First-principles data

Calculations on In2Al3P4Sb in Imm2 with DFT-r2SCAN yield a volume of the conventional unit cell (20 atoms) of 482.4 Å³.